{"formula": "Sc₄SnGeC", "sg": "Cmcm, #63", "xc": "r²SCAN", "calculated band-gap energy [eV]": 0.00}
{"formula": "titanium niobium oxide (TiNb₃O₆)", "sg": "R3̄, #148", "case": "titanium-site vacancy (V_Ti), Δμ at the growth limit of lowest defect ΔHf", "xc": "r2SCAN with HSE06 band edges", "formation energy (charge -4, Fermi level at VBM) [eV]": 6.78}
{"formula": "AlₓGa₁₋ₓAs (x = 0.5625)/Ge heterojunction (substrate: GaAs(110))", "xc": "HSE06+SOC", "remark": "this method failed a lab check: barrier for electrons", "conduction band offset of the second layer with respect to the first layer [eV]": -0.282}
{"formula": "La4FeAg", "sg": "C2/c", "xc": "r²SCAN", "magnetic moment on the iron atom [μB]": 2.38}
{"formula": "silver manganese sulfide (Ag₃MnS₄)", "sg": "I4̄2m, #121", "xc": "r²SCAN", "vibrational contribution to the free energy at 50 K [meV per atom]": 29, "vibrational contribution to the free energy at 100 K [meV per atom]": 22, "vibrational contribution to the free energy at 200 K [meV per atom]": -4, "vibrational contribution to the free energy at 298 K [meV per atom]": -40, "vibrational contribution to the free energy at 600 K [meV per atom]": -193, "vibrational contribution to the free energy at 1000 K [meV per atom]": -455}
{"formula": "Sc-Cu-Ga compound Sc₂Cu₃Ga", "sg": "Fmmm, #69", "xc": "r²SCAN", "interband ε2 at 3 eV": 8.8, "interband ε2 at 5 eV": 8.8}
{"formula": "TlDyP₂Se₆", "sg": "P2₁, #4", "xc": "r²SCAN", "root mean square displacement (RMSD) of phosphorus atoms along a single axis at 0 K [pm]": 4.7, "root mean square displacement (RMSD) of phosphorus atoms along a single axis at room temperature [pm]": 10.7, "root mean square displacement (RMSD) of selenium atoms along a single axis at 0 K [pm]": 4.7, "root mean square displacement (RMSD) of selenium atoms along a single axis at room temperature [pm]": 12.3, "root mean square displacement (RMSD) of dysprosium atoms along a single axis at 0 K [pm]": 3.7, "root mean square displacement (RMSD) of dysprosium atoms along a single axis at room temperature [pm]": 11.2}
{"formula": "zirconium palladium antimonide (Zr₂PdSb)", "sg": "P2₁/m, #11", "xc": "r²SCAN", "bare intraband plasma frequency ħω_p [eV]": 2.83, "minimum unscreened ħω_p over polarizations [eV]": 2.22, "energy of the lowest plasmon mode [eV]": 15.54, "total solar absorptance of an opaque surface [%]": 49, "luminous transmittance T_lum for a 10 nm thin film [%]": 30, "hyperbolic bandwidth [eV]": 0.00}
{"formula": "yttrium niobium oxide (Y₃NbO₇)", "sg": "C222₁, #20", "xc": "r²SCAN", "frequency ω of the strongest infrared-active mode [cm-1]": 356, "intensity of the strongest infrared line [km/mol]": 1841, "ΣI_IR [km/mol]": 13347, "maximum polar LO phonon wavenumber [cm-1]": 863}
{"formula": "GeTa₂O₆", "sg": "Cc, #9", "case": "tantalum-site vacancy (V_Ta), site at 0.16 0.25 0.37, multiplicity 4, Wyckoff letter a", "xc": "r2SCAN with HSE06 band edges", "(+/0) CTL above the VBM [eV]": 1.26, "(+/0) CTL below the CBM [eV]": 2.04, "(3−/5−) CTL above the VBM [eV]": 2.23, "(3−/5−) CTL below the CBM [eV]": 1.06}
{"formula": "GeSb₂Te₄", "sg": "I4̄m2, #119", "xc": "vdW-DF3-opt1", "calculated band-gap energy [eV]": 0.00}
{"formula": "MgₓZn₁₋ₓO (x = 0.375)/MgₓZn₁₋ₓO (x = 0.1875) heterojunction (substrate: GaN(0001))", "xc": "HSE06+SOC", "remark": "this method failed a lab check: barrier for holes", "valence band offset of the first layer with respect to the second layer [eV]": -0.196}
{"formula": "lithium strontium tantalum nitride (Li₃Sr₂TaN₄)", "sg": "Pnnm, #58", "case": "T/K = 300", "xc": "r²SCAN", "median mean free path Λ of thermal energy carriers [nm]": 37, "median velocity of the phonons responsible for heat conduction [km s⁻¹]": 2.9, "median heat-carrier lifetime [ps]": 11}
{"formula": "Ba3PtAu2", "sg": "Cmmm", "xc": "r²SCAN", "Re(ε) at 633 nm": 5.4, "imaginary relative permittivity (2nk) at 633 nm": 6.0}
{"formula": "RhSi₃P₃", "sg": "P2₁, #4", "xc": "r²SCAN", "electron band mass [mₑ]": 0.60}
{"formula": "cesium silver phosphide (CsAg₂P)", "sg": "I4₁/amd, #141", "xc": "MACE-MPA-0 (machine-learned potential)", "remark": "doubtful: it relaxed to a cell whose proportions differ from the given one's by over 8%", "formation enthalpy [eV/atom]": -0.16}
{"formula": "titanium chromium boride (TiCrB₄)", "sg": "Immm, #71", "xc": "r2SCAN+SOC", "Ti orbital moment for magnetization along the c axis [μB]": -0.006}
{"formula": "Ta-Mn-Fe compound Ta₆MnFe₅", "sg": "Immm, #71", "xc": "r²SCAN", "C44 [GPa]": 81.5, "C55 [GPa]": 94.5, "C66 [GPa]": 81.7}
{"formula": "cadmium zinc oxide (CdZn₃O₄)", "sg": "Pmn2₁, #31", "xc": "r²SCAN", "remark": "signs depend on the cell's orientation", "Pockels tensor component r33 (electronic part) [pm/V]": -7.46, "Pockels tensor component r23 (electronic part) [pm/V]": 3.41, "Pockels tensor component r13 (electronic part) [pm/V]": 3.39, "Pockels tensor component r42 (electronic part) [pm/V]": 3.40, "Pockels tensor component r51 (electronic part) [pm/V]": 3.39}
{"formula": "lithium molybdenum oxide (Li₄MoO₅)", "sg": "P1̄, #2", "case": "conduction electrons", "xc": "r2SCAN+SOC", "thermoelectric power at room temperature and a carrier density of 1e+18 cm⁻³ [uV/K]": -730, "thermoelectric power at room temperature and a carrier density of 1e+19 cm⁻³ [uV/K]": -532, "thermoelectric power at room temperature and a carrier density of 1e+20 cm⁻³ [uV/K]": -334, "thermoelectric power at room temperature and a carrier density of 1e+21 cm⁻³ [uV/K]": -145}
{"formula": "MgTiIr2", "sg": "Fm-3m", "xc": "Meep, on r2SCAN with the gap of HSE06", "WGP extinction ratio at 365 nm [dB]": 41.7, "wire-grid transmittance T at λ = 365 nm [%]": 63}
{"formula": "Ba3Sr12La", "sg": "P4/mmm", "xc": "r²SCAN", "N(EF) [per eV per atom]": 1.09}
{"formula": "calcium niobium tin germanide (Ca₂Nb₂SnGe)", "sg": "Cmcm, #63", "case": "+1% [010] uniaxial strain, lateral dimensions fixed", "xc": "HSE06", "calculated band-gap energy [eV]": 0.00}
{"formula": "WRhNi2", "sg": "I4/mmm", "case": "-1.5% biaxial strain in the (100) plane, other dimensions held", "xc": "PBEsol", "electronic density of states near the Fermi level (within about 0.2 eV) [states/eV per atom]": 0.681, "average band velocity magnitude at EF [10⁵ m/s]": 3.366, "elastic strain energy [meV per atom]": 10.99, "avg. in-plane stress (+ = tension) [GPa]": -9.919}